{"formula": "trigonal InBSb2", "sg": "P3m1", "xc": "PET-OMAD-S (machine-learned potential)", "cell volume V [Å³]": 100.2, "number of atoms in the cell": 4}
{"formula": "cubic AgS2", "sg": "Pa-3", "xc": "r2SCAN meta-GGA", "cell volume V (Z = 4) [Å³]": 237.9}
{"formula": "trigonal CuTcO4", "sg": "P3_121", "xc": "r2SCAN+U", "cell volume V (18 atoms) [Å³]": 297.7, "volume per atom [Å³]": 16.54}
{"formula": "trigonal selenium", "xc": "r2SCAN meta-GGA", "cell volume V [Å³]": 87.15, "number of atoms in the cell": 3, "volume per atom [Å³]": 29.05}
{"formula": "trigonal ZrTiO2", "sg": "P321", "xc": "r2SCAN-L", "cell volume V (12 atoms) [Å³]": 140.8}
{"formula": "tetragonal Nb4Ru5Zn", "sg": "P4/mmm", "xc": "MACE-MPA-0 (machine-learned potential)", "cell volume V [Å³]": 157.0, "number of atoms in the cell": 10}
{"formula": "CrFe2PtN", "sg": "P4/mmm", "xc": "r2SCAN meta-GGA", "cell volume V (Z = 1) [Å³]": 59.20}
{"formula": "orthorhombic ScNi2Pt2Au", "sg": "Imm2", "xc": "PET-MAD-S 1.6 (machine-learned potential)", "cell volume V (12 atoms) [Å³]": 180.4}
{"formula": "cubic Ta7MnC8", "sg": "Fm-3m", "xc": "r2SCAN meta-GGA", "cell volume V [Å³]": 705.3, "number of atoms in the cell": 64, "volume per atom [Å³]": 11.02}
{"formula": "orthorhombic CaNdAlO4", "sg": "Cmcm", "xc": "r2SCAN+rVV10", "cell volume V (28 atoms) [Å³]": 325.6}
{"formula": "Y2O2Se", "sg": "P-3m1", "xc": "r2SCAN meta-GGA", "cell volume V [Å³]": 86.55, "number of formula units Z": 1}
{"formula": "monoclinic ZrMoS4", "sg": "P2/m", "xc": "rVV10", "cell volume V [Å³]": 122.4, "number of formula units Z": 1}
{"formula": "tetragonal CdZnTe2", "sg": "P4/mmm", "xc": "N12", "cell volume V [Å³]": 101.1, "number of atoms in the cell": 4}
{"formula": "monoclinic SrLaIr", "sg": "P2_1/m", "xc": "r2SCAN meta-GGA", "cell volume V [Å³]": 192.9, "number of atoms in the cell": 6}
{"formula": "monoclinic KIn2GaI4", "sg": "P2/m", "xc": "PET-OMat-S (machine-learned potential)", "cell volume V (8 atoms) [Å³]": 342.2, "volume per atom [Å³]": 42.78}
{"formula": "tetragonal Sc2PN", "sg": "P4/mmm", "xc": "HSE06 hybrid DFT", "cell volume V (Z = 1) [Å³]": 60.59, "volume per atom [Å³]": 15.15}
{"formula": "monoclinic Rb3AlF6", "sg": "C2/m", "xc": "r2SCAN meta-GGA", "cell volume V (20 atoms) [Å³]": 346.8}
{"formula": "cubic Fe3IrN", "sg": "Pm-3m", "xc": "r2SCAN-L", "cell volume V (5 atoms) [Å³]": 56.56, "volume per atom [Å³]": 11.31}
{"formula": "orthorhombic CoNiPt", "sg": "Imm2", "xc": "r2SCAN meta-GGA", "cell volume V [Å³]": 74.40, "number of formula units Z": 2}
{"formula": "ScGaSe2Te", "sg": "Imm2", "xc": "DFT (PBEsol)", "cell volume V [Å³]": 253.3, "number of formula units Z": 2}
{"formula": "Ca2Fe2O5", "sg": "Pnma", "xc": "B3LYP", "cell volume V [Å³]": 456.8, "number of atoms in the cell": 36}
{"formula": "orthorhombic Ba2SrTi3O9", "sg": "Cmmm", "xc": "DFT (PBE)", "cell volume V [Å³]": 382.6, "number of formula units Z": 2}
{"formula": "tetragonal Sc3Ga2N5", "sg": "I4/mmm", "xc": "DFT (PBEsol)", "cell volume V [Å³]": 212.3, "number of atoms in the cell": 20}
{"formula": "monoclinic Pd2Au8Al", "sg": "C2/m", "xc": "EAM (force field)", "cell volume V [Å³]": 364.1, "number of formula units Z": 2}